Simulation summary

[AM05] NiAu2Zn (P4/mmm): volume of the unit cell (4 atoms) = 57.30 Å³
[GGA-PBEsol] RuPt2Ni2Si5 (P4mm): volume of the unit cell = 125.6 Å³, number of formula units Z = 1, volume per atom = 12.56 Å³
[r²SCAN] Co3AgAl4 (Im-3m) (remark: doubtful): volume of the unit cell (16 atoms) = 202.0 Å³
[r²SCAN] CaFe2O4-type strontium indium oxide: volume of the unit cell = 371.8 Å³, number of formula units Z = 4, volume per atom = 13.28 Å³
[r²SCAN] Fe3Ag (Pm-3m): volume of the unit cell = 53.72 Å³, number of formula units Z = 1
[r²SCAN] HfNi6Zn (P-6m2): volume of the unit cell (8 atoms) = 95.02 Å³
[optPBE-vdW] CmPd2 (Fd-3m) (remark: not the ground state): volume of the unit cell = 466.9 Å³, number of atoms in the cell = 24, volume per atom = 19.46 Å³
[r²SCAN] Lu6Se5 (C2/m): volume of the unit cell = 511.2 Å³, number of formula units Z = 2
[r²SCAN] LaRuN2 (P4/mmm): volume of the unit cell (Z = 1) = 56.56 Å³
[PET-OMat-S (machine-learned potential)] In3NPAs (P3m1): volume of the unit cell = 142.6 Å³, number of atoms in the cell = 6, volume per atom = 23.77 Å³
[HSE] praseodymium orthoborate (Pnma): volume of the unit cell = 240.6 Å³, number of formula units Z = 4
[GGA-PBE] TaWC2 (P-3m1): volume of the unit cell = 44.64 Å³, number of formula units Z = 1
[DFT-LDA] ordered Mg0.2Cd0.8Se0.4Te0.6 (R3m): volume of the unit cell (hexagonal axes) = 929.0 Å³, number of atoms in the cell = 30, volume per atom = 30.97 Å³
[GGA-PBEsol] Lu3NbN4 (Cmmm): volume of the unit cell = 193.7 Å³, number of formula units Z = 2
[MS2] rocksalt tantalum(IV) carbide (Fm-3m): volume of the unit cell (Z = 4) = 87.97 Å³, volume per atom = 11.00 Å³
[DFT-LDA] Ta3W (Immm): volume of the unit cell (8 atoms) = 134.2 Å³